Task: estimate the the study of adsorption in BEEF-vdW (on RPBE's structures) result for the MnCu₃As₂(001) surface [P4mm] (slab: large).
Answer: spread of the adsorption energy of H over BEEF-vdW's ensemble 0.15 eV, spread of the adsorption energy of CO over BEEF-vdW's ensemble 0.25 eV and spread of the adsorption energy of H less that of CO over BEEF-vdW's ensemble 0.14 eV

Task: estimate the the study of adsorption in BEEF-vdW (on RPBE's structures) result for the NaIrB(001) surface [Fmmm].
Answer: spread of the adsorption energy of H over BEEF-vdW's ensemble 0.16 eV, spread of the adsorption energy of CO over BEEF-vdW's ensemble 0.21 eV and spread of the adsorption energy of H less that of CO over BEEF-vdW's ensemble 0.30 eV